Computed values

RbCaAcCl6 (space group P-31c) / r2SCAN+rVV10 / occupied Cl 3p band center relative to the valence band maximum -0.75 eV
rhombohedral BiI3, interstitial lithium (Li_i) / r2SCAN+rVV10 with HSE06 band edges (remark: further charges may be stable) / unpaired-spin count for q = +1 0.00 / unpaired-spin count for q = 0 1
triclinic K4Ta2S11 (space group P-1, No. 2) / r2SCAN+rVV10 / rate of change of the band gap with pressure -42.2 meV/GPa / theoretical hydrostatic deformation potential of the gap (dE_g/dlnV) 0.63 eV / theoretical slope of the minimum direct gap vs. ln(V/V_0) 0.22 eV / K 14.8 GPa
double perovskite LiLa2NbO6, holes / r2SCAN with spin–orbit coupling / S (600 K, doping 1e+18 cm⁻³) 832 μV/K / S (600 K, doping 1e+19 cm⁻³) 634 μV/K / S (600 K, doping 1e+20 cm⁻³) 436 μV/K / S (600 K, doping 1e+21 cm⁻³) 236 μV/K
CuGaTe0.5S1.5 (space group I-42d), random alloy / HSE06 / theoretical band gap with SOC 1.53 eV
cubic Cd3BeSe4 (space group P-43m, No. 215), vacant cadmium site (Va_Cd), in the growth environment that most promotes this defect / r2SCAN+rVV10 with HSE06 band edges (remark: further charges may be stable) / defect formation energy with E_F halfway between the VBM and CBM 1.41 eV
monoclinic Ho2Al3Si2 (space group C2/m, No. 12) / r2SCAN / Si–Si nearest-neighbor distance 2.37 Å / d_NN(Al–Si) 2.60 Å / d_NN(Ho–Si) 2.86 Å
hexagonal Ta4ZnC2S (space group P-6m2, No. 187) / r2SCAN / crystallographic density D_x 12.64 g/cc / mean nearest-neighbour (NN) spacing 2.307 Å / unit-cell parameter a 3.197 Å / cell length c 12.54 Å / average distance from the Ta site to its 3 nearest neighbors 2.182 Å
amorphous Ge–Sb–Te–Se (45 at.% Ge, 11 at.% Sb, 15 at.% Te and 29 at.% Se) / r2SCAN+rVV10 (remark: a learned potential made the glass; this method failed its lab check; its conductivities tend to be low) / Allen–Feldman thermal conductivity κ_AF at T = 100 K 0.166 W m⁻¹ K⁻¹ / Allen–Feldman thermal conductivity κ_AF at T = 150 K 0.176 W m⁻¹ K⁻¹ / Allen–Feldman thermal conductivity κ_AF at T = 200 K 0.181 W m⁻¹ K⁻¹ / Allen–Feldman thermal conductivity κ_AF at T = 250 K 0.183 W m⁻¹ K⁻¹ / Allen–Feldman thermal conductivity κ_AF at T = 400 K 0.185 W m⁻¹ K⁻¹ / Allen–Feldman thermal conductivity κ_AF at T = 500 K 0.185 W m⁻¹ K⁻¹
hexagonal SrBi2O6 (space group P63/mcm, No. 193), electrons / r2SCAN with spin–orbit coupling / S (300 K, doping 1e+18 cm⁻³) -390 μV/K / S (300 K, doping 1e+19 cm⁻³) -200 μV/K / S (300 K, doping 1e+20 cm⁻³) -64 μV/K
La2PdAl10 (space group I4/mmm) / r2SCAN / formation energy per atom -0.5 eV atom⁻¹
half-Heusler HfIrBi / LDA / lowest zone-center optical phonon frequency (negative if imaginary) 141.8 cm^-1
FeCoP (space group P4/nmm) / r2SCAN / magnetic moment 0.0 μB per atom
hexagonal Ge2WN4 (space group P63/mmc, No. 194) / r2SCAN / formation energy per atom -0.4 eV atom⁻¹
monoclinic Li4PbSnO6 (space group C2, No. 5) / r2SCAN shifted to the HSE06 gap / index of refraction at 589 nm almost perpendicular to the ab-plane 1.95 / b-axis refractive index at 589 nm 2.00 / refractive index at 589 nm in a direction 7° from the a axis 2.00
cubic RbK2Bi (space group Fm-3m, No. 225) / r2SCAN+D3(BJ) / theoretical largest energy gap near the Fermi level 0.885 eV / theoretical gap between the highest occupied and lowest unoccupied levels 0.885 eV
KRb3Br4F4 (space group Amm2) / LDA / directionally averaged hole effective mass (harmonic mean) 1.976 m_e
hexagonal Zr3IrAl3Si2 (space group P-62m, No. 189) / r2SCAN / avg. Bader vol. (Zr) 14.7 Å^3 / avg. Bader vol. (Ir) 33.5 Å^3 / avg. Bader vol. (Al) 7.6 Å^3 / avg. Bader vol. (Si) 25.9 Å^3
KTlB2Br8 (space group R-3) / r2SCAN+rVV10 shifted to the HSE06 gap / ordinary-ray index of refraction at a wavelength of 589 nm 1.91 / refractive index for 589 nm light polarised parallel to the c-axis 1.90
orthorhombic Ti4ZnPd (space group Cmmm, No. 65) / PBEsol / G_VRH 50.03 GPa / Hill Young's modulus E_H 133.8 GPa / Hill-averaged Poisson ratio 0.337 / longitudinal sound velocity v_l (polycrystalline) 5.634 km s⁻¹ / aggregate shear-wave velocity V_S 2.792 km s⁻¹ / θ_D from elastic constants 372.9 K
tetragonal TiRu4Al3 (space group I4/mmm, No. 139) / r2SCAN / lowest zone-center optical phonon frequency (negative if imaginary) 157.8 cm^-1
orthorhombic MoGe2 (space group Pnma, No. 62) / r2SCAN / Re(ε) at 633 nm 24 / absorptive part ε_2 of the complex permittivity for 633 nm light 11
cubic C (space group Fd-3m, No. 227) / PBEsol / isotropic shear modulus 527 GPa / isotropic Young's modulus 1138 GPa / ν_iso 0.0789 / elastic stiffness c11 1071 GPa / elastic stiffness c12 140 GPa / elastic stiffness c13 140 GPa [experiment: shear modulus = 530.6 GPa (diamond, 300 K), Young's modulus = 1200 GPa (diamond, approximate value), Poisson's ratio = 0.07 (diamond, CVD), C11 = 1076 GPa (diamond, single crystal, 298 K, adiabatic), C12 = 125 GPa (diamond, 300 K)]
tetragonal SrMg6Ga2 (space group P4/mmm, No. 123) / r2SCAN / Ga–Ga nearest-neighbor distance 2.52 Å / d_NN(Mg–Ga) 2.79 Å / Mg–Mg nearest-neighbor distance 3.19 Å / d_NN(Sr–Ga) 3.46 Å
orthorhombic Sr2MgP2 (space group Ibam, No. 72) / r2SCAN+rVV10 shifted to the HSE06 gap / refractive index extrapolated to infinite wavelength 2.63 / optical dielectric constant 6.92 / real refractive index (589 nm) 3.01 / long-wavelength Δn 0.069 / birefringence Δn at 589 nm 0.246 / threshold energy for direct absorption of 1 per micrometer 2.02 eV
orthorhombic CoVO4 (space group Cmcm, No. 63), T/K = 300 / r2SCAN+U / κ_L along a 33 W m⁻¹ K⁻¹ / κ_lat (b axis) 33 W m⁻¹ K⁻¹ / phonon thermal conductivity parallel to c 40 W m⁻¹ K⁻¹
Cs2V4O9 (space group I-42d) / PBEsol+DMFT at 600 K, paramagnetic / largest single-axis instantaneous local moment from dynamical mean-field theory 1.60 Bohr magnetons / maximum persistent local moment μ_loc (one Cartesian component, paramagnetic DMFT) 0.99 Bohr magnetons / paramagnetic DFT+DMFT gap 0.8 eV
tetragonal Y2Au2In (space group P4/mbm, No. 127), (100) face, terminated by half a plane of In, with Au beneath / r2SCAN / outward displacement of the outermost In atoms relative to the slab centre -0.27 Å
CeHf3O8 (space group P-1) / r2SCAN / E_above_hull 62 meV atom⁻¹ / atomisation energy per atom 7.53 eV atom⁻¹ / crystallographic density D_x 9.10 g/cc / formation energy per atom including spin-orbit coupling -3.717 eV atom⁻¹
B2CS (space group I-42d), electrons / r2SCAN with spin–orbit coupling / highest power factor normalised by the relaxation time at 300 K with a Seebeck coefficient of magnitude no less than 100 microvolts per K 8.7 ×10¹⁰ W/(m K² s)
Be8HfTi3 (space group Fmmm) / PET-MAD-S 1.6 (machine-learned potential) / lowest zone-center optical phonon frequency (negative if imaginary) -141.8 cm^-1
monoclinic Ti4GaGe7 (space group C2, No. 5), aluminum dopant on a germanium site (Al_Ge) (site 1 of 5), 1-in-28 replacement / WC / density of electronic states g(E) within roughly 0.4 eV on either side of the Fermi level 0.313 states/eV per atom